DFT results

Compound & Space group & Functional & Remark & Result \\
\hline
GeO₂ & No. 70 & DFT-LDA & - & unit cell volume 244.5 Å³; number of atoms in the cell 24 \\
K₂MgO₂ & No. 71 & DFT (PBE) & - & unit cell volume 188.6 Å³; number of formula units Z 2 \\
MgCdTiSnO₆ & No. 146 & MACE-MPA-0+D3(BJ) (machine-learned potential) & - & cell volume (hexagonal axes) 351.8 Å³; number of atoms in the cell 30; volume per atom 11.73 Å³ \\
La₂Ni₂Sn & No. 10 & r2SCAN meta-GGA & - & unit cell volume (5 atoms) 114.2 Å³ \\
InGaAlAs₃ & No. 31 & DFT-LDA & - & volume of the unit cell (Z = 2) 286.4 Å³ \\
Y2RuO5 & I4/m & r2SCAN meta-GGA & - & volume of the unit cell 414.7 Å³; number of formula units Z 4 \\
SrTi₂O₅ & No. 63 & r2SCAN meta-GGA & - & unit cell volume (32 atoms) 390.1 Å³; volume per atom 12.19 Å³ \\
defect chalcopyrite CdGa2S4 & I-4 & SCAN & - & unit cell volume (14 atoms) 317.4 Å³ \\
Zr₆AlSi & No. 187 & PET-OMAD-S (machine-learned potential) & - & conventional cell volume 158.8 Å³; number of formula units Z 1 \\
Hg₂InAlCl₄ & No. 8 & PET-OMat-S (machine-learned potential) & doubtful: it relaxed to a cell whose proportions differ from the given one's by over 8% & unit cell volume 587.5 Å³; number of formula units Z 2; volume per atom 36.72 Å³ \\
Cr2As & Fm-3m & r2SCAN meta-GGA & not the ground state; doubtful & unit-cell volume (12 atoms) 201.5 Å³; volume per atom 16.80 Å³ \\
CsNa₂P & No. 160 & r2SCAN meta-GGA & - & cell volume V (hexagonal axes) 419.1 Å³; number of atoms in the cell 12 \\
V4SnTe & I4mm & r2SCAN meta-GGA & - & volume of the conventional unit cell (12 atoms) 219.5 Å³ \\
η-UO₃ & - & DFT (PBEsol) & - & unit cell volume (Z = 4) 211.0 Å³; volume per atom 13.19 Å³ \\
MgAu₂Sn & No. 225 & vdW-DF-cx & - & unit cell volume 309.3 Å³; number of formula units Z 4 \\
PbAg2SiSTe3 & Cm & r2SCAN meta-GGA & - & unit-cell volume (16 atoms) 474.5 Å³ \\
Ba₃CuAg & No. 187 & r2SCAN meta-GGA & - & conventional cell volume 224.8 Å³; number of formula units Z 1 \\
Li₃CaSiN₃ & No. 2 & r2SCAN meta-GGA & - & cell volume V (16 atoms) 163.7 Å³ \\
Rh₂CoSe₆ & No. 12 & PET-OMat-S (machine-learned potential) & - & unit cell volume 339.2 Å³; number of formula units Z 2 \\
BaPtAs & No. 194 & r2SCAN meta-GGA & - & volume of the conventional unit cell 156.2 Å³; number of formula units Z 2 \\
ScNbN₂ & No. 187 & PET-OMAD-S (machine-learned potential) & - & volume of the unit cell 171.2 Å³; number of formula units Z 4 \\
Ta₂Mo₃ & No. 12 & DFT (PBEsol) & - & cell volume 161.6 Å³; number of atoms in the cell 10 \\
A15 V3Ga & Pm-3n & MS2 & - & volume of the unit cell (8 atoms) 108.6 Å³ \\
LiSr₂CuSb₂ & No. 187 & r²SCAN+rVV10 & - & volume of the conventional unit cell (6 atoms) 159.2 Å³ \\